Simulation summary

When Zn3SiGe2N6 (C2/m) is calculated with DFT (LDA), the unit cell volume (24 atoms) is 214.8 Å³. When P2Te3 (P21/c) is calculated with HSE06+D3, the unit-cell volume is 527.8 Å³, the number of formula units Z is 4 and the volume per atom is 26.39 Å³. We ran DFT (r2SCAN) on scheelite-type NaDyW2O8 (I-4) and found that its conventional cell volume is 301.9 Å³ and its number of atoms in the cell is 24. When MoPt3 (R-3m) is calculated with HISS, the volume of the unit cell (hexagonal axes) is 179.5 Å³ and the number of formula units Z is 3. When MgZnIn (C2/m) is calculated with PET-OMAD-S (machine-learned potential), the unit-cell volume is 244.6 Å³, the number of atoms in the cell is 12 and the volume per atom is 20.38 Å³. When GeSi5 (I-4m2) is calculated with DFT (PBEsol), the cell volume V (Z = 2) is 245.4 Å³. When KCr27S42 (P-3) is calculated with DFT (r2SCAN), the unit-cell volume is 1378 Å³, the number of formula units Z is 1 and the volume per atom is 19.69 Å³. We ran DFT (LDA) on arsenopyrite-type CoSb2 and found that its unit-cell volume is 233.5 Å³, its number of atoms in the cell is 12 and its volume per atom is 19.46 Å³.